Computed values

With r²SCAN, we obtain for orthorhombic Tl2Ni3S4 (Fmmm, #69) a cell volume of 747.7 Å³, a number of formula units Z of 4 and a volume per atom of 20.77 Å³.

With r²SCAN, we obtain for cubic ZrAuCuAl (F-43m, #216) a cell volume (Z = 4) of 266.1 Å³.

Calculations on TiMnCoGe (F-43m) with GAM yield a cell volume of 192.7 Å³ and a number of formula units Z of 4.

With MACE-MPA-0 (machine-learned potential), we obtain for rhombohedral ZnGeSe3 (R-3, #148) a cell volume (hexagonal axes, Z = 6) of 753.9 Å³.

With r²SCAN, we obtain for ZrPtCd (P63/mmc) a cell volume of 113.6 Å³ and a number of atoms in the cell of 6.

With SCAN+rVV10, we obtain for Ca2LuS3 (P-3m1) a cell volume (Z = 1) of 127.8 Å³.

With LDA, we obtain for tetragonal NiCu2Al3 (P4/mmm, #123) a cell volume (Z = 1) of 72.13 Å³ and a volume per atom of 12.02 Å³.

Calculations on cubic NaBaTiBiO6 (F-43m, #216) with MACE-MPA-0 (machine-learned potential) yield a cell volume of 555.1 Å³, a number of atoms in the cell of 40 and a volume per atom of 13.88 Å³.

With HSE06, we obtain for LaLuS2 (P4/mmm) a cell volume of 90.03 Å³ and a number of atoms in the cell of 4.

Calculations on LaCoRhPt3 (Imma) with r²SCAN (remark: not the ground state) yield a cell volume (Z = 4) of 429.0 Å³.

With r²SCAN, we obtain for tetragonal Ti2Au2In (P4/mbm, #127) a cell volume of 183.5 Å³ and a number of atoms in the cell of 10.

Calculations on YbCr2Si2 (I4/mmm) with SevenNet-l3i5 (machine-learned potential) yield a cell volume (10 atoms) of 158.8 Å³.